DFT results

crystal; space group; theory; result
Ti6Mn5Pt; Immm; r²SCAN; "cell volume V 330.0 Å³; number of atoms in the cell 24; volume per atom 13.75 Å³"
PuIBrCl; Imm2; r²SCAN+rVV10; cell volume V (8 atoms) 293.6 Å³